Ca5Ni2Sb (I4/mcm) by DFT (r2SCAN) -> shear modulus 19.8 GPa, Young's modulus 50.6 GPa, Poisson's ratio (μ) 0.28, calculated density 3.38 g/cm3, bulk modulus under hydrostatic loading 37.3 GPa, universal anisotropy index A^U 0.89
Lu5TlWO12 (P1) by HSE06+BSE (remark: doubtful) -> ground-state direct-exciton binding energy 0.621 eV, lowest bright exciton energy 3.476 eV, n(589 nm) with excitonic effects 2.173
non-crystalline Si-Zr-O (cation ratio Si:Zr = 82:18) by r2SCAN+rVV10 (remark: a learned potential made the glass) -> mass density (ρ) 2.695 g/cm3, Young's modulus 64.974 GPa, average number of nearest neighbors per cation 4.186, average bond length 1.705 angstrom, energy of formation ΔEf -3.061 eV/atom
211 MAX phase vanadium aluminum carbide by DFT (r2SCAN) (remark: without LO-TO splitting) -> top zone-centre optical mode 700 cm-1
rhombohedral Sb6Te2Se (No. 166) by r2SCAN+rVV10 -> computed band gap 0.00 eV
FeAlBP3O12 (P-3), temperature: 300 by hybrid DFT (HSE06) (remark: without scattering by spins) -> isotopically pure mean κL at room temperature (HSE06, BTE) 5.62 W/(m·K)
orthorhombic Rb2Ga2P2S9 (No. 31) by r2SCAN+rVV10 and r2SCAN -> Frohlich constant for electrons 4.65, e⁻ polaron binding energy 96 meV, hole polaron coupling constant (Froehlich alpha) 4.95, binding energy of the hole polaron 111 meV, effective longitudinal optical phonon frequency 20 meV
monoclinic TlFe(PO4)2 (No. 12) by r2SCAN+U -> highest spin moment in any atom-centred sphere 4.00 Bohr magnetons
monoclinic LaY2ScS4 (No. 10) by DFT (r2SCAN) -> bulk modulus 94 GPa
non-crystalline zinc tin indium gallium oxide (Sn/(Zn+Sn+In+Ga) = 0.26, In/(Zn+Sn+In+Ga) = 0.21, Ga/(Zn+Sn+In+Ga) = 0.2) by r2SCAN+rVV10 (remark: a learned potential made the glass) -> vibrational specific heat (harmonic, T = 100 K) 0.185 J g⁻¹ K⁻¹, vibrational specific heat (harmonic, T = 150 K) 0.271 J g⁻¹ K⁻¹, vibrational specific heat (harmonic, T = 200 K) 0.336 J g⁻¹ K⁻¹, vibrational specific heat (harmonic, T = 250 K) 0.384 J g⁻¹ K⁻¹, vibrational specific heat (harmonic, T = 300 K) 0.419 J g⁻¹ K⁻¹, vibrational specific heat (harmonic, T = 400 K) 0.463 J g⁻¹ K⁻¹
tetragonal VMn2CoIr2Ga2 (No. 115) by DFT (r2SCAN) -> unscreened free-electron (Drude) plasma energy 3.47 eV, smallest principal Drude plasma energy ħω_p 3.05 eV, ħω of the lowest plasmon 19.57 eV, absorptance averaged over the solar spectrum in the opaque limit 48 %, visible light transmission (VLT) through a 10 nm film 22 %, spectral extent of optical hyperbolicity 0.00 eV
AgGa2AsSe2 (I-4m2) by r2SCAN+rVV10 -> √⟨u_c²⟩ of Se at 298 K 0.109 angstrom, 298 K rms displacement ⟨u_⊥c²⟩^(1/2) of selenium atoms 0.127 angstrom
rhombohedral PdRuF6 (No. 148), point defect Fe_Ru, substituted fraction x = 1/4 by DFT (PBEsol) -> substitution energy -1.79 eV
orthorhombic ScB2C (No. 55) by DFT (r2SCAN) -> Sc 3d electron count per atom (filled states) 1.7, Sc 3d-band center vs. EF (occupied states) -3.49 eV, B 2p electron count per atom (filled states) 2.5, B 2p-band center vs. EF (occupied states) -5.47 eV, C 2p electron count per atom (filled states) 3.4, C 2p-band center vs. EF (occupied states) -5.44 eV
monoclinic Ta2NbSbO10 (No. 8), point defect N_O (site 2 of 8), doped with 10% nitrogen by DFT (r2SCAN) -> total spin magnetic moment of the cell 1 Bohr magnetons
B33 HfNi (No. 63) by DFT (r2SCAN) -> Hf 5d electron count per atom (filled states) 3.1, Hf 5d-band center vs. EF (occupied states) -2.46 eV, Ni 3d electron count per atom (filled states) 8.8, Ni 3d-band center vs. EF (occupied states) -2.49 eV
trigonal Sr2Zn2O2SeS (No. 156), point defect N_Se by r2SCAN with HSE06 band edges (remark: further charges may be stable) -> full width at half maximum of the emission band at room temperature for electron capture at charge 0 0.57 eV
Ru2B3 on top of H-terminated diamond(100) by r2SCAN with HSE06 band edges (remark: this method failed its lab check) -> Schottky barrier to the conduction band 3.05 eV, Schottky barrier to the valence band 2.24 eV
tetragonal Ag6SiO4(SO4) (No. 141) by r2SCAN + spin-orbit coupling (remark: The undoped crystal's own electrons and holes change the coefficient by 10 μV/K or more up to 10¹⁹ per cm³ at 300 K, up to 10²⁰ at 600 K and up to 10²⁰ at 900 K, and the second set's often at heavier doping and lower temperature too. Those values, of which some even have their sign reversed, hang on the gap, and on giving electrons and holes the same relaxation time. r2SCAN usually makes a gap too narrow. HSE06 gives these bands a gap of 0.90 eV) -> undoped Seebeck coefficient α at room temperature (scattering rate ∝ DOS) -181 μV/K, undoped Seebeck coefficient α at 600 K (scattering rate ∝ DOS) -141 μV/K, undoped Seebeck coefficient α at 900 K (scattering rate ∝ DOS) -131 μV/K
monoclinic Ag2NiF8 (No. 14) by r2SCAN+U -> formation energy from the elements -1.50 eV/atom
monoclinic FeNbS5 (No. 11) by r2SCAN+rVV10 -> mean Bader charge on iron atoms 1.25 e, mean Bader charge on niobium atoms 1.89 e, mean Bader charge on sulfur atoms -0.63 e
tetragonal MgSn3 (No. 123) by DFT (PBEsol) -> volume per atom 25.0 Å³/atom
Zr2SeS3 (C2/m) by r2SCAN+rVV10 -> elastic stiffness C46 -23.3 GPa
monoclinic Y6SnAs2Te3 (No. 12) by r2SCAN+rVV10 -> Te 5p-band center vs. EF (occupied states) -4.11 eV